Calculations on barium-site potassium in tetragonal Ba₂YTaO₆ with r²SCAN with HSE06 band edges yield a zero-phonon transition energy for electron capture by the q = 0 defect of 4.36 eV, a lattice relaxation energy for electron capture by the 0 charge state of 1.29 eV, an average phonon energy ⟨ħω⟩ for electron trapping at a defect of charge 0 of 51 meV, a lower limit of the Huang-Rhys parameter for electron capture at q = 0 of 25.1, a classical ΔE_b for nonradiative electron capture at charge 0 of 1.82 eV and a free-to-bound emission peak (radiative electron capture, initial q = 0) of 3.06 eV.
With HSE06, we obtain for the oxygen self-interstitial in ordered Sn₀.₇₅Ge₀.₂₅O₂ (space group No. 71) a zero-phonon transition energy for electron capture by the q = +1 defect of 2.08 eV, a lattice relaxation energy for electron capture by the +1 charge state of 1.55 eV, an average phonon energy ⟨ħω⟩ for electron trapping at a defect of charge +1 of 91 meV, a lower limit of the Huang-Rhys parameter for electron capture at q = +1 of 17.2 and a classical ΔE_b for nonradiative electron capture at charge +1 of 0.04 eV.
With r²SCAN with HSE06 band edges, we obtain for bismuth-site vanadium in AgBiF₄ (space group No. 123) (remark: further charges may be stable) a zero-phonon line (ZPL) for hole capture at q = 0 of 1.97 eV and a classical barrier ΔE_b for non-radiative hole capture in the 0 charge state of 0.12 eV.
Calculations on magnesium-site vanadium in Na₆MgS₄ (space group No. 186) with r²SCAN with HSE06 band edges yield a zero-phonon line (ZPL) for hole capture at q = 0 of 2.69 eV, a relaxation energy for hole capture in charge state 0 of 0.73 eV, an average phonon energy for hole capture in charge state 0 of 37 meV, a lower limit of the Huang-Rhys parameter for hole capture at q = 0 of 19.8, a classical barrier ΔE_b for non-radiative hole capture in the 0 charge state of 1.32 eV and a peak photon energy emitted if hole capture by the 0 charge state is radiative of 1.96 eV.